Simulation summary

formula & space group & case & functional & remark & result \\
\hline
Y5Si3 on Si(001), with segregated H & - & - & r2SCAN with HSE06 band edges & this method failed its lab check & φBn 0.10 eV; φBp 1.02 eV \\
Hf4BN3 & No. 221 & - & r²SCAN & - & net spin moment 0.00 μ_B/atom \\
Pa2BiAcO8 & No. 47 & - & r2SCAN shifted to the HSE06 gap & - & static index of refraction (electronic only) 2.30; high-frequency dielectric constant ε∞ 5.31; index of refraction n for 589 nm light 2.39; Δn(λ → ∞) 0.027; 589 nm birefringence 0.032; Abbe number (νd) 21 \\
wurtzite GaN & P63mc & N on Ga's site, in the growth that favours it most & r2SCAN with HSE06 band edges & - & defect formation enthalpy with the Fermi energy at midgap 8.86 eV \\
Al4Cu3Ni & No. 65 & - & MACE-MPA-0 (machine-learned potential) & doubtful: it relaxed to a cell whose proportions differ from the given one's by over 8% & lowest zone-center optical phonon frequency (negative if imaginary) 89.08 1/cm \\
PtPd3Lu4P4 & No. 42 & - & HSE06 & - & volume 18.1 A^3/atom \\
EuMnC2O6 & No. 148 & - & r2SCAN+U & - & EFG Vzz (Eu) -6.68 ×10²¹ V/m²; electric field gradient asymmetry η at the europium nucleus 0.00; magnitude of e²qQ/h at the Eu site 146 MHz; frequency of the uppermost Eu NQR line 43.8 MHz; EFG Vzz (Mn) -0.54 ×10²¹ V/m²; electric field gradient asymmetry η at the manganese nucleus 0.00 \\
AlAuAg & No. 187 & - & r²SCAN & - & shortest Au–Al bond length 2.57 Å; Ag–Ag nearest-neighbor distance 2.93 Å \\
YCuSi & P63/mmc & - & r²SCAN & - & bulk modulus 101 GPa \\
(100) Al2CuAgSe4 surface & No. 121 & 5.6 Å thick layer & r2SCAN+D3(BJ) & - & surface electron affinity (EA) 4.67 eV \\
Zr2NiAu & P4mm & - & SevenNet-0 (machine-learned potential) & - & lowest zone-center optical phonon frequency (negative if imaginary) 82.40 1/cm \\
SnInAg2Sb2 & No. 160 & - & HSE06 & without LO-TO splitting & maximum zone-center phonon frequency (no LO-TO splitting) 133 1/cm \\
Ga3Ta5B & No. 193 & - & r²SCAN & - & ratio of absorption cross-section to particle volume for a small sphere suspended in water at wavelengths of 400 to 700 nm 12 μm²/μm³; ratio of absorption cross-section to particle volume for a small sphere suspended in water at wavelengths of 700 to 1350 nm 4.7 μm²/μm³ \\
In2Mg6Ac & No. 123 & - & r²SCAN & - & EFG Vzz (Ac) 10.3 ×10²¹ V/m²; electric field gradient asymmetry η at the actinium nucleus 0.00; EFG Vzz (In) 7.71 ×10²¹ V/m²; electric field gradient asymmetry η at the indium nucleus 0.00; magnitude of e²qQ/h at the In site 144 MHz; frequency of the uppermost In NQR line 24.0 MHz \\
Si3Ge7 & R3m & - & PBEsol & - & calculated bandgap 0.28 eV \\
C6H6BrCdNO3 & No. 2 & - & HSE06 & - & calculated bandgap 4.73 eV \\
YZr3 & Cmcm & - & r²SCAN & - & 4d-projected local density of states at the Fermi level per eV per yttrium atom 0.47; 4d-projected local density of states at the Fermi level per eV per zirconium atom 0.60 \\
VLiO2 & No. 227 & - & r²SCAN & - & calculated smallest direct gap 0.41 eV \\
LiAuSc6I12 & R-3 & - & r2SCAN+rVV10 & - & bulk modulus 25 GPa \\
Tl2SbBr5 & No. 5 & - & r2SCAN+rVV10 & - & E_hull 78 meV atom⁻¹; cohesive energy 2.62 eV per atom; theoretical density 4.93 g/cm3; ΔEf with SOC -0.706 eV per atom \\
alpha-VIr & Cmmm & - & r²SCAN & - & elastic constant C44 185 GPa; elastic constant C55 92.9 GPa; elastic constant C66 125 GPa \\
melt-quenched amorphous CH (atomic ratio C:H = 81:19, mass density 2.819 g cm⁻³) & - & - & r2SCAN+rVV10 & a learned potential made the glass; the glass is under strong stress & minimum thermal conductivity κ_min at 300 K from the Cahill model 1.9 W m-1 K-1; high-temperature k_min from the Cahill model 5.6 W m-1 K-1; longitudinal sound velocity vl 14.8 km s⁻¹; transverse sound velocity vt 9.01 km s⁻¹ \\
(111) half-Heusler BiRhZr surface & - & outermost layer Zr, subsurface Rh, from the bulk band edges & HSE06 & - & surface electron affinity (EA) 2.46 eV \\
Be2MgS3 & No. 9 & - & r²SCAN & - & average on-site IFC (Mg) 131 N/m; average on-site IFC (Be) 126 N/m; average on-site IFC (S) 168 N/m \\